Simulation summary

| Crystal | Symmetry | Functional | Inverse screening length μ [Å⁻¹] |
|---|---|---|---|
| ZnO (zinc oxide) | F-43m | a fit to the RPA's screening (on r2SCAN's bands) | 1.39 |
| CuMg2InS4 | I-42m | a fit to the RPA's screening (on r2SCAN's bands) | 1.22 |
| CdHfN2 | P3m1 | a fit to the RPA's screening (on r2SCAN's bands) | 1.43 |
| Ag2BeGeS4 | I-4 | a fit to the RPA's screening (on r2SCAN's bands) | 1.29 |
| Si3As4 | I-42m | a fit to the RPA's screening (on r2SCAN's bands) | 1.24 |
| ordered Sc0.25In0.75N | Cm | a fit to the RPA's screening (on r2SCAN's bands) | 1.34 |
| chalcopyrite BeGeAs2 | - | a fit to the RPA's screening (on r2SCAN's bands) | 1.23 |
| ordered Ge0.125Si0.875C | Pmm2 | a fit to the RPA's screening (on r2SCAN's bands) | 1.43 |
| Al2Si4O10(O2) | P-1 | a fit to the RPA's screening (on r2SCAN's bands) | 1.41 |